Simulation summary

compound	space group	method	magnetic moment per formula unit [μB]
RbNb2PS10	Pc	HSEsol	0.00
ZrCu₂P₂	No. 139	r2SCAN	0.00
ternary skutterudite Ge₃Ir₂S₃	No. 148	r2SCAN	0.00
Ba₄GdIr₃O₁₂	No. 12	r2SCAN	0.00